DFT results

BaMg(CO3)2 (space group R-3m), n-type carriers | r2SCAN with spin–orbit coupling | highest power factor over relaxation time (with a coefficient of at least 100 microvolt per K, 300 K): 6.1 ×10¹⁰ W/(m K² s)
AgPtAsS2 (space group Cmc21), n-type carriers | HSE06 with spin–orbit coupling | highest power factor over relaxation time (with a coefficient of at least 100 microvolt per K, 300 K): 10 ×10¹⁰ W/(m K² s)